LaHfTaO<sub>6</sub> (space group Cm) was studied in PBE, where its unit-cell volume equals 271.4 Å³, its number of atoms in the cell equals 18 and its volume per atom equals 15.08 Å³.

Within PET-OMat-S (machine-learned potential), La<sub>2</sub>RuIr<sub>3</sub> (space group P6<sub>3</sub>/mmc) is found to have a unit-cell volume (12 atoms) of 230.9 Å³ and a volume per atom of 19.24 Å³.

Within PBE+U, ZrSiO4 (space group Cmmm) is found to have a unit-cell volume (12 atoms) of 126.5 Å³ and a volume per atom of 10.54 Å³.

Ni12Zn2P7 (space group P-6) was studied in r2SCAN, where its unit-cell volume (21 atoms) equals 244.2 Å³ and its volume per atom equals 11.63 Å³.

SrMgAuGa (space group R3m) was studied in MACE-MPA-0 (machine-learned potential), where its unit-cell volume (hexagonal axes) equals 314.9 Å³ and its number of formula units Z equals 3.

Within PET-MAD-S 1.6+D3(BJ) (machine-learned potential), In3GaP4 (space group P-43m) is found to have a unit-cell volume of 191.3 Å³, a number of formula units Z of 1 and a volume per atom of 23.91 Å³.

Zn<sub>7</sub>STe<sub>6</sub> (space group R-3m) was studied in PBEsol, where its unit-cell volume (hexagonal axes) equals 910.5 Å³ and its number of formula units Z equals 3.

Sr<sub>3</sub>HfTi<sub>2</sub>O<sub>9</sub> (space group P-3m1) was studied in SevenNet-l3i5 (machine-learned potential), where its unit-cell volume (15 atoms) equals 193.4 Å³.

Within B1WC, Cs<sub>2</sub>MgSi (space group Cmcm) is found to have a unit-cell volume (16 atoms) of 645.6 Å³.

ordered ZnS<sub>0.5</sub>Se<sub>0.5</sub> (space group R3m) was studied in Stillinger-Weber (force field), where its unit-cell volume (hexagonal axes, 12 atoms) equals 257.1 Å³.

Within PBEsol, TiSi (titanium monosilicide) (space group Cmmm) is found to have a unit-cell volume (4 atoms) of 56.49 Å³.

Rb<sub>2</sub>BeF<sub>6</sub> (space group Fm-3m) was studied in r2SCAN, where its unit-cell volume (36 atoms) equals 583.2 Å³ and its volume per atom equals 16.20 Å³.

Within PBEsol, VTe<sub>2</sub> (vanadium ditelluride) (space group Pa-3) is found to have a unit-cell volume (Z = 4) of 292.2 Å³.

Pd<sub>2</sub>NiGe<sub>4</sub> (space group R-3m) was studied in PBEsol, where its unit-cell volume (hexagonal axes) equals 339.9 Å³, its number of atoms in the cell equals 21 and its volume per atom equals 16.18 Å³.

Within r2SCAN+rVV10, wurtzite beryllium telluride is found to have a unit-cell volume (4 atoms) of 89.60 Å³ and a volume per atom of 22.40 Å³.

Within r2SCAN+rVV10, Ba<sub>2</sub>AlNpTe<sub>5</sub> (space group Cmc2<sub>1</sub>) is found to have a unit-cell volume of 1302 Å³, a number of formula units Z of 4 and a volume per atom of 36.16 Å³.

CdHg<sub>3</sub>S<sub>3</sub>Te (space group Pmn2<sub>1</sub>) was studied in PET-OMat-S+D3(BJ) (machine-learned potential), where its unit-cell volume equals 446.1 Å³ and its number of atoms in the cell equals 16.

Ti6W5Co (space group Immm) was studied in SevenNet-l3i5 (machine-learned potential), where its unit-cell volume equals 373.9 Å³ and its number of atoms in the cell equals 24.

Within r2SCAN+rVV10, Sr<sub>2</sub>AuSb<sub>2</sub> (space group C2/m) is found to have a unit-cell volume of 613.6 Å³ and a number of atoms in the cell of 20.

Within PBE, Ba<sub>2</sub>OTe (space group R-3m) is found to have a unit-cell volume (hexagonal axes) of 374.2 Å³, a number of atoms in the cell of 12 and a volume per atom of 31.18 Å³.

Cs<sub>2</sub>HfF<sub>6</sub> (cesium hexafluorohafnate) (space group P-3m1) was studied in PBE0, where its unit-cell volume equals 184.6 Å³, its number of atoms in the cell equals 9 and its volume per atom equals 20.51 Å³.

Li3AgCl3Br (space group I4mm) was studied in PBE, where its unit-cell volume (Z = 2) equals 327.0 Å³.

Cu<sub>12</sub>InSn<sub>2</sub> (space group I4/m) was studied in r2SCAN, where its unit-cell volume (30 atoms) equals 404.5 Å³.

WSTe (space group R3m) was studied in rVV10, where its unit-cell volume (hexagonal axes) equals 405.6 Å³ and its number of formula units Z equals 6.